Simulation summary

CHGNet 0.3.0 (machine-learned potential) predicts that Hg4Se3Te [R3m] has a volume per atom of 32.2 A^3/atom.
r2SCAN gives K<sub>3</sub>CmF<sub>8</sub> [I4/mmm] a m<sub>h</sub>* (ab plane) of 9.0 m_e and a hole eff. mass (c direction) of 16 m_e.
r2SCAN predicts that Nb3O7 [C2/m] has a volume per atom of 14.0 A^3/atom.
HSE06 gives BaOsF<sub>6</sub> (barium osmium fluoride) [R-3] (remark: doubtful) a m<sub>h</sub>* (harmonic average over directions) of 7.933 m_e.
r2SCAN gives InTaO<sub>3</sub> (indium tantalum oxide) [C2/m] an electron effective mass along a of 0.53 m_e, an electron mass parallel to the b-axis of 0.71 m_e and an effective electron mass along c* of 0.83 m_e.
r2SCAN gives intermetallic ScHf<sub>2</sub>Ru<sub>3</sub> [P4/mmm] a volume-normalized absorption cross section of a small nanosphere in water (400–700 nm) of 11 μm²/μm³ and a volume-normalized absorption cross section of a small nanosphere in water (700–1350 nm) of 6.2 μm²/μm³.
r2SCAN with HSE06 band edges gives Sb<sub>i</sub> in NbSbO<sub>4</sub> [Pna2<sub>1</sub>] (at the allowed chemical potentials that minimize its formation energy) (remark: further charges may be stable) a midgap formation energy of 1.69 eV.
r2SCAN predicts that BaS<sub>4</sub>O<sub>13</sub> [C2/c] has an average phonon frequency of the Ba atoms of 90 1/cm, an average phonon frequency of the S atoms of 651 1/cm and an average phonon frequency of the O atoms of 508 1/cm.
PBEsol predicts that hexagonal triuranium octaoxide has a ΔH<sub>f</sub> of -3.15 eV atom⁻¹. When U3O8 (Amm2) is measured, the formation enthalpy is -854.4 kcal/mol (298 K, combustion calorimetry).
r2SCAN gives intermetallic MgHg<sub>2</sub> [I4/mmm] a ρλ figure of merit along the worst transport axis of 17.7 ×10⁻¹⁶ Ω m².
TM predicts that Hf<sub>3</sub>BN<sub>2</sub> [Immm] has a volume per atom of 12.2 A^3/atom.
r2SCAN with HSE06 band edges predicts that Ba on Rb's site in RbGaCr2O8 [C2/m] (in equilibrium with the phases into which the crystal would decompose) (remark: further charges may be stable) has a ΔE<sub>f</sub>(q = +1) with the Fermi energy at the VBM of -1.61 eV and a ΔE<sub>f</sub>(q = 0) with the Fermi energy at the VBM of 0.96 eV.
r2SCAN+rVV10 gives Sn<sub>5</sub>Se<sub>6</sub> (tin selenide) [C2/m] an elastic shear modulus of 19 GPa and a modulus of elasticity of 48 GPa.
rev-vdW-DF2 gives Zn2SiO4 [R-3] a calculated electronic band gap of 2.80 eV. In experiments on it, the band gap is 5.4 eV (willemite).
r2SCAN predicts that an intermetallic RhPt<sub>5</sub>Cu<sub>2</sub>Al<sub>2</sub>(113) slab [Amm2] has a γ<sub>surf</sub> of 1.93 J/m2.
r2SCAN gives yttrium trihydride (YH<sub>3</sub>) [P-3c1] an E_above_hull of 0.0 meV atom⁻¹, a crystal binding energy relative to isolated atoms of 3.50 eV atom⁻¹ and a density of 3.99 g/cc. When it is measured, the density is 3.946 g/cm³ (hexagonal).